DFT results

Calculations on LaCoPN (space group P4/nmm, no. 129) with r2SCAN with spin–orbit coupling yield a net spin magnetization of 0.11 T. Calculations on Sc2FeAl4Si2 (space group I4/mmm, no. 139) with r2SCAN yield an average DOS within approximately ±0.2 eV of the Fermi level of 0.437 states/eV per atom, a G_VRH of 64.40 GPa, a polycrystalline Young's modulus (Hill) of 160.6 GPa, an elastic stiffness constant C11 of 185.1 GPa, an elastic stiffness constant C12 of 62.15 GPa and an elastic stiffness constant C13 of 61.81 GPa. With r2SCAN+rVV10, we obtain for SrCaPtAl (space group R3m, no. 160) a 5d orbital population per Pt atom (occupied states) of 9.3, a band center ε_5d − EF of occupied Pt states of -3.61 eV, a 3p orbital population per Al atom (occupied states) of 2.6 and a band center ε_3p − EF of occupied Al states of -2.61 eV. Calculations on C4H9N (space group P2_1/c, no. 14) with r2SCAN+rVV10 yield a mh at 19° to the (100) plane normal of 2.1 m0, a hole effective mass along b of 2.7 m0 and a hole effective mass at 19° from the c axis of 27 m0. With PBEsol0, we obtain for spinel nickel orthogermanate (+2% biaxial (001) strain at constant perpendicular cell length) (remark: without LO-TO splitting) a top zone-centre optical mode of 750 cm^-1. Calculations on a-Si-O-N (N/(N+O) = 0.55) with r2SCAN+rVV10 (remark: a learned potential made the glass) yield an amorphous limit of thermal conductivity (Cahill–Pohl) at 300 K of 1.5 W m-1 K-1, a Cahill-Pohl minimum thermal conductivity at high temperature of 2.0 W m-1 K-1, a speed of sound (longitudinal) of 8.69 km/s and a shear wave speed of 5.01 km/s. With r2SCAN+rVV10, we obtain for RbKSiSeS2 (space group C2/m, no. 12) a me* at 16° from [101] of 0.66 m0, a me* along b of 0.73 m0 and a me* at 7° from [10−1] of 3.0 m0. Calculations on amorphous Si70Ge20Sr10 oxide with r2SCAN+rVV10 (remark: a learned potential made the glass) yield an electronic dielectric constant of 2.37 and a static permittivity εs of 5.43. Calculations on AuAsO4 (space group C2/c, no. 15) with HSE06 yield a calculated direct gap Eg^dir of 3.79 eV. Calculations on C12H16CdN2O8 (space group C2/m, no. 12) (6 GPa) with r2SCAN+D3(BJ)-ATM yield a direction-averaged hole mass mh (harmonic mean) of 2.389 m0. With r2SCAN, we obtain for V3Mn2Al (space group P4mm, no. 99) a local magnetic moment on Al of -0.07 Bohr magnetons. Calculations on SbGaS2Se (space group Cm, no. 8) with r2SCAN yield a density of 3.757 g/cc, an average nearest-neighbor distance ⟨dNN⟩ of 2.369 Å, a lattice parameter along the a axis of 11.93 Å, a cell parameter along the b axis of 3.682 Å, a c of 7.500 Å and a conventional-cell β of 116.2 deg. Calculations on AgCu2Sn (space group P4mm) with PBEsol yield a bulk elastic modulus of 102 GPa. With r2SCAN+U, we obtain for Rb2TlNi2F7 (space group I4/mmm) a me* in the ab plane of 1.9 m0. With r2SCAN, we obtain for Mo9Se11 (space group P63/m) (at 600 K) (remark: metallic, and in good metals electrons carry most of the heat; the lattice part leaves out scattering by electrons, so may be too high) a κL along a of 0.78 W m-1 K-1, a lattice thermal conductivity κl in the b direction of 0.78 W m-1 K-1 and a phonon thermal conductivity parallel to c of 1.7 W m-1 K-1. Calculations on Ti2Ir3Zn (space group P4/mmm, no. 123) with r2SCAN yield an imaginary part of the interband dielectric function at 3 eV of 23 and an imaginary part of the interband dielectric function at 5 eV of 14.